Simulation summary

At the r²SCAN level, Fe3Ni2Pt4 [C2/m] shows a convex hull distance ΔE_hull of 34 meV atom⁻¹, a cohesive energy of the solid of 5.38 eV atom⁻¹, a total density of states (TDOS) at EF of 0.57 per eV per atom, a γ_band of 12.06 mJ/(mol K²), a density ρ of 14.67 g/cm3 and a ΔEf with SOC of -0.258 eV atom⁻¹.

At the r²SCAN level, Ti4Ta2Nb5 [P-1, No. 2] shows a convex hull distance ΔE_hull of 42 meV atom⁻¹, a cohesive energy of the solid of 6.03 eV atom⁻¹, a total density of states (TDOS) at EF of 1.46 per eV per atom, a γ_band of 37.8 mJ/(mol K²), a density ρ of 8.68 g/cm3 and a ΔEf with SOC of 0.037 eV atom⁻¹.

According to r²SCAN, BaRhSi3 [I4mm] has a convex hull distance ΔE_hull of 73 meV atom⁻¹, a cohesive energy of the solid of 4.84 eV atom⁻¹, a total density of states (TDOS) at EF of 0.35 per eV per atom, a γ_band of 4.05 mJ/(mol K²) and a density ρ of 5.56 g/cm3.

According to r²SCAN, Sc2ZrRu3Ge3 [Amm2, No. 38] has a convex hull distance ΔE_hull of 3 meV atom⁻¹, a cohesive energy of the solid of 5.77 eV atom⁻¹, a total density of states (TDOS) at EF of 0.38 per eV per atom, a γ_band of 8.01 mJ/(mol K²) and a density ρ of 7.96 g/cm3.

According to r²SCAN, TiVRh [Cmmm, No. 65] has a convex hull distance ΔE_hull of 16 meV atom⁻¹, a cohesive energy of the solid of 5.49 eV atom⁻¹, a total density of states (TDOS) at EF of 0.53 per eV per atom, a γ_band of 3.72 mJ/(mol K²) and a density ρ of 7.76 g/cm3.

At the r²SCAN level, Sr2Pd2ZnAl [Ibam, No. 72] shows a convex hull distance ΔE_hull of 42 meV atom⁻¹, a cohesive energy of the solid of 3.39 eV atom⁻¹, a total density of states (TDOS) at EF of 0.51 per eV per atom, a γ_band of 7.26 mJ/(mol K²) and a density ρ of 5.53 g/cm3.

According to r2SCAN+rVV10, BaAgAmSe3 [Cmcm, No. 63] has a convex hull distance ΔE_hull of 0.0 meV atom⁻¹, a cohesive energy of the solid of 4.34 eV atom⁻¹, a total density of states (TDOS) at EF of 0.54 per eV per atom, a γ_band of 7.68 mJ/(mol K²), a density ρ of 7.34 g/cm3 and a ΔEf with SOC of -1.665 eV atom⁻¹.

At the r²SCAN level, Sr2Cu3ZnSb4 [P-4m2] shows a convex hull distance ΔE_hull of 21 meV atom⁻¹, a cohesive energy of the solid of 3.20 eV atom⁻¹, a total density of states (TDOS) at EF of 0.15 per eV per atom, a γ_band of 3.5 mJ/(mol K²), a density ρ of 6.62 g/cm3 and a ΔEf with SOC of -0.507 eV atom⁻¹.

At the r²SCAN level, La8Rh3Pt2 [C2/m, No. 12] shows a convex hull distance ΔE_hull of 60 meV atom⁻¹, a cohesive energy of the solid of 5.31 eV atom⁻¹, a total density of states (TDOS) at EF of 0.78 per eV per atom, a γ_band of 23.8 mJ/(mol K²), a density ρ of 7.26 g/cm3 and a ΔEf with SOC of -0.746 eV atom⁻¹.

At the r²SCAN level, Hf6C5O [C2/m, No. 12] shows a convex hull distance ΔE_hull of 0.0 meV atom⁻¹, a cohesive energy of the solid of 8.01 eV atom⁻¹, a total density of states (TDOS) at EF of 0.18 per eV per atom, a γ_band of 5.2 mJ/(mol K²), a density ρ of 12.81 g/cm3 and a ΔEf with SOC of -1.420 eV atom⁻¹.

At the r²SCAN level, Sr2Cu2ZnAl [Ibam] shows a convex hull distance ΔE_hull of 92 meV atom⁻¹, a cohesive energy of the solid of 2.89 eV atom⁻¹, a total density of states (TDOS) at EF of 0.69 per eV per atom, a γ_band of 9.84 mJ/(mol K²) and a density ρ of 4.56 g/cm3.

At the r²SCAN level, Mg5AuGa4 [P4/mmm, No. 123] shows a convex hull distance ΔE_hull of 50 meV atom⁻¹, a cohesive energy of the solid of 2.55 eV atom⁻¹, a total density of states (TDOS) at EF of 0.32 per eV per atom, a γ_band of 7.6 mJ/(mol K²), a density ρ of 5.40 g/cm3 and a ΔEf with SOC of -0.219 eV atom⁻¹.

According to r²SCAN, Cu3Cr3Te8 [R-3m] has a convex hull distance ΔE_hull of 34 meV atom⁻¹, a cohesive energy of the solid of 3.16 eV atom⁻¹, a total density of states (TDOS) at EF of 0.43 per eV per atom, a γ_band of 14.1 mJ/(mol K²), a density ρ of 6.52 g/cm3 and a ΔEf with SOC of -0.285 eV atom⁻¹.

At the r²SCAN level, ZrCo8Zn3 [P3m1, No. 156] shows a convex hull distance ΔE_hull of 87 meV atom⁻¹, a cohesive energy of the solid of 4.02 eV atom⁻¹, a total density of states (TDOS) at EF of 0.83 per eV per atom, a γ_band of 23.4 mJ/(mol K²) and a density ρ of 8.35 g/cm3.

At the r²SCAN level, LaNiGeN [P4/nmm, No. 129] shows a convex hull distance ΔE_hull of 0.0 meV atom⁻¹, a cohesive energy of the solid of 5.29 eV atom⁻¹, a total density of states (TDOS) at EF of 0.34 per eV per atom, a γ_band of 3.16 mJ/(mol K²) and a density ρ of 7.36 g/cm3.

At the r²SCAN level, Ag3Sc3AlS8 [R-3m, No. 166] shows a convex hull distance ΔE_hull of 89 meV atom⁻¹, a cohesive energy of the solid of 4.48 eV atom⁻¹, a total density of states (TDOS) at EF of 0.31 per eV per atom, a γ_band of 10.9 mJ/(mol K²) and a density ρ of 4.14 g/cm3.